Simulation summary

isotropic Eliashberg theory in PBEsol predicts that LuHfW3Re [R3m, no. 160] has a superconducting critical temperature Tc from the isotropic Eliashberg equations of 0.0 K.
r²SCAN+rVV10 gives Cr2GaN MAX phase a heat of formation of -0.50 eV per atom.
r²SCAN+rVV10 gives MnNiP [Pnma, no. 62] a cell volume per atom of 11.8 Å³ per atom.
DFT-PBEsol predicts that Sc2TiCo2 [I4/mmm] has a density of 5.36 g/cm^3 and a density of states at the Fermi level of 1.05 per eV per atom.
r²SCAN, from the optical spectrum gives Nb2CS2 [R-3m, no. 166] a Drude plasma frequency of 2.17 eV.
DFT-PBE predicts that AuZn2 [Fm-3m, no. 225] has a heat of formation of -0.14 eV per atom.
r²SCAN+rVV10 predicts that diindium pentatelluride(I) has a layer exfoliation energy of 18.2 meV/Å^2 and an exfoliation energy excluding the vdW contribution of 6.0 meV/Å^2.
DFT (r2SCAN) gives Li5Cr2H13 [P1, no. 1] a largest atomic magnetic moment of 2.57 Bohr magnetons, a net magnetization of 0.00 T and an energetic preference for ferromagnetism over the lowest-lying alternative ordering of -12 meV per magnetic atom.
DFT (r2SCAN) predicts that Ba2WO5 [C2/m] (no spin) has a heat of formation of -2.96 eV per atom.
PBEsol with the coupling to phonons gives YTe [P4/nmm] a γ of 3.41 mJ/(mol K²).
DFT-PBEsol predicts that AlBN2 [R3m, no. 160] (remark: doubtful) has a mh* (harmonic average over directions) of 0.698 mₑ.
DFT (r2SCAN) gives Mg2SiO4 [P-3m1] a heat of formation of -3.01 eV per atom. As measured, Mg2SiO4 (Pnma) has a formation enthalpy of -2174 kJ/mol (298 K).